DFT results

[PET-MAD-S 1.6 (machine-learned potential)] Mg₄Hg₂STe₅ (space group P3m1, No. 156), under an applied pressure of 3 GPa: V/N = 24.5 Å³/atom
[r2SCAN+U] MnH₂CPO₆ (space group C2/m, No. 12): dNN(H–O) = 0.99 Å, dNN(C–O) = 1.25 Å, dNN(P–O) = 1.52 Å, dNN(Mn–O) = 2.15 Å
[rev-vdW-DF2] LuFeO₃ orthoferrite (remark: in its own antiferromagnetic order): magnetic moment = 0.00 Bohr magnetons per atom [lab value: saturation moment per atom = 0.0108 μB (orthoferrite, in a saturating field, weak ferromagnetic moment of canted antiferromagnet)]
[r2SCAN meta-GGA] Mg₃Sn₅ (space group Cmmm, No. 65): Re(ε) at 633 nm = -31, imaginary part of the dielectric function at 633 nm = 21
[r2SCAN + SOC] BaCaMgSb₂ (space group Cmc2₁, No. 36), holes in the valence band (remark: The undoped crystal's own electrons and holes change the coefficient by 10 μV/K or more up to 10¹⁸ per cm³ at 600 K and up to 10¹⁹ at 900 K, and the second set's often at heavier doping and lower temperature too. Those values hang on the gap, and on giving electrons and holes the same relaxation time. r2SCAN usually makes a gap too narrow. HSE06 gives these bands a gap of 0.63 eV): peak thermoelectric power factor per relaxation time at room temperature = 2.6 ×10¹⁰ W/(m K² s), peak thermoelectric power factor per relaxation time at 600 K = 7.8 ×10¹⁰ W/(m K² s), peak thermoelectric power factor per relaxation time at 900 K = 15 ×10¹⁰ W/(m K² s)
[r2SCAN meta-GGA] NbNiCu (space group Immm, No. 71): enthalpy of formation = -0.09 eV per atom
[LAK] Al4ZrTi2O12 (space group R-3), +3% uniaxial strain along [11-20]: hole eff. mass (directional harmonic avg.) = 1.385 mₑ
[r2SCAN meta-GGA] film of Ti₃Au on diamond(110): specific interface energy γi = 2.70 J/m^2
[r2SCAN meta-GGA] La₂Ir₃AgGe₄ (space group P4̄m2, No. 115): electronic DOS at the Fermi energy = 0.47 per eV per atom
[r2SCAN meta-GGA] SrIr₂GaGe (space group P4/nmm, No. 129): (ρλ)_max (worst transport axis) = 24.3 ×10⁻¹⁶ Ω m²
[r2SCAN+rVV10] Cs2CuSb (space group Cmcm): effective mass of electrons = 0.52 mₑ
[PET-MAD-S 1.6 (machine-learned potential)] ThPt₂B₂C (space group I4/mmm, No. 139): V/N = 13.0 Å³/atom
[r2SCAN meta-GGA] Y₃Pd₄P₄ (space group Immm, No. 71): Y 4d PDOS at EF (states/eV/Y atom) = 0.31, Pd 4d PDOS at EF (states/eV/Pd atom) = 0.34, P 3p PDOS at EF (states/eV/P atom) = 0.42
[r2SCAN meta-GGA] Sc₅Mg₂NiPd₂ (space group P4/mbm, No. 127): Pd NQCC (absolute value) = 105 MHz, highest nuclear quadrupole resonance frequency of palladium = 28.2 MHz
[r2SCAN + SOC] SiS (space group Cmc2₁, No. 36) (remark: The undoped crystal's own electrons and holes change the coefficient by 10 μV/K or more up to 10¹⁹ per cm³ at 600 K and up to 10¹⁹ at 900 K, and the second set's often at heavier doping and lower temperature too. Those values, of which some even have their sign reversed, hang on the gap, and on giving electrons and holes the same relaxation time. r2SCAN usually makes a gap too narrow. HSE06 gives these bands a gap of 0.83 eV): S_undoped(300 K) with DOS scattering = -297 μV/K, S_undoped(600 K) with DOS scattering = -157 μV/K, S_undoped(900 K) with DOS scattering = -125 μV/K
[r2SCAN meta-GGA] Gd3Os2O10 (space group P-1), 155Gd Mössbauer spectrum: mean IS (vs. SmPd₃ source) = 0.58 mm/s